Ge, Sb-Sn pair (Sb_Ge–Sn_Ge); hybrid DFT (HSE06); defect magnetic moment μ in the q = +1 state 0 Bohr magnetons
calcium lanthanum iron oxide (CaLaFe2O6) in Pmn2_1, orthorhombic, (010) surface plane, top layer 2 O, then Ca, from the bulk band edges; hybrid DFT (HSE06); valence band maximum below the vacuum level 5.94 eV
Cu2CdGeSeS3 in Cm, monoclinic, electrons; r²SCAN + SOC (remark: The undoped crystal's own electrons and holes change the coefficient by 10 μV/K or more up to 10¹⁸ per cm³ at 900 K, and the second set's often at heavier doping and lower temperature too. Those values hang on the gap, and on giving electrons and holes the same relaxation time. r2SCAN usually makes a gap too narrow. HSE06 gives these bands a gap of 1.40 eV); Seebeck coefficient α for a doping density of 1e+18/cm³ at 600 K -325 μV K⁻¹; Seebeck coefficient α for a doping density of 1e+19/cm³ at 600 K -153 μV K⁻¹; Seebeck coefficient α for a doping density of 1e+20/cm³ at 600 K -68 μV K⁻¹
Cu3Ag intermetallic in P2_1/m, monoclinic; DFT (r2SCAN); reflectance (λ = 450 nm) 60 %; reflectance (λ = 550 nm) 68 %; reflectance (λ = 633 nm) 75 %; reflectance (λ = 650 nm) 77 %
barium iron fluoride (BaFeF5) in P2_1/c, monoclinic; r²SCAN+U; √⟨u_a²⟩ of F at 298 K 0.126 Å; root mean square displacement (RMSD) of F along the crystallographic b axis at 298 K 0.137 Å; r.m.s. amplitude of thermal vibration of F along the c-axis at T = 298 K 0.120 Å
thulium cadmium germanide (Tm2CdGe2) in P4/mbm, tetragonal; hybrid DFT (HSE06); thermopower S (undoped, a direction, 300 K) 6 μV K⁻¹; thermopower S (undoped, a direction, 600 K) 14 μV K⁻¹; thermopower S (undoped, a direction, 900 K) 22 μV K⁻¹; undoped thermopower at 300 K with ∇T along c -8 μV K⁻¹; undoped thermopower at 600 K with ∇T along c -14 μV K⁻¹; undoped thermopower at 900 K with ∇T along c -17 μV K⁻¹
Hf6Ru5Ir intermetallic in Immm, orthorhombic; DFT (r2SCAN); Drude plasma frequency 4.04 eV; root mean square (RMS) electron velocity on the Fermi surface 5.56 ×10⁵ m/s; λ × ρ0 18.3 ×10⁻¹⁶ Ω m²; minimum plasma frequency 3.84 eV; ωp,max 4.32 eV; resistivity scaling figure of merit ρλ for the best axis 15.2 ×10⁻¹⁶ Ω m²
Cd2Mg3S3Se2 in R3m, rhombohedral; DFT-PBEsol; volume per atom 24.7 Å3/atom
Ag2CuTe2S6 in C2/m, monoclinic; DFT (r2SCAN); mean Bader basin volume V_Bader of Ag 18.4 Å^3; mean Bader basin volume V_Bader of Cu 12.2 Å^3; mean Bader basin volume V_Bader of Te 20.0 Å^3; mean Bader basin volume V_Bader of S 24.4 Å^3
Ru2B3 in P63/mmc; r²SCAN + SOC (remark: The undoped crystal's own electrons and holes change the coefficient by 10 μV/K or more up to 10²¹ per cm³ at 300 K, up to 10²¹ at 600 K and up to 10²¹ at 900 K, and the second set's often at heavier doping and lower temperature too. Those values hang on the overlap, and on giving electrons and holes the same relaxation time. r2SCAN can close a real gap); intrinsic a-axis conductivity normalised by the relaxation time τ at 300 K 550 ×10¹⁸ per Ω m s; intrinsic a-axis conductivity normalised by the relaxation time τ at 600 K 550 ×10¹⁸ per Ω m s; intrinsic a-axis conductivity normalised by the relaxation time τ at 900 K 550 ×10¹⁸ per Ω m s; ratio of c-axis electrical conductivity to relaxation time at 300 K without doping 370 ×10¹⁸ per Ω m s; ratio of c-axis electrical conductivity to relaxation time at 600 K without doping 370 ×10¹⁸ per Ω m s; ratio of c-axis electrical conductivity to relaxation time at 900 K without doping 380 ×10¹⁸ per Ω m s
thallium cerium bismuth selenide (Tl3CeBi2Se6) in C2/m, monoclinic; r²SCAN+rVV10; number of 6s electrons per thallium atom in filled states 1.9; occupied Tl 6s band center relative to the valence band maximum -5.28 eV; number of 6p electrons per thallium atom in filled states 1.0; number of 5d electrons per cerium atom in filled states 1.7; number of 4f electrons per cerium atom in filled states 1.2; occupied Ce 4f band center relative to the valence band maximum -0.21 eV
ruthenium oxide (RuO4) in C2/c, monoclinic, at 3 GPa; HSE06+D3; wavenumber of the lowest-lying optical phonon at the Brillouin zone centre (negative if imaginary) 59.61 1/cm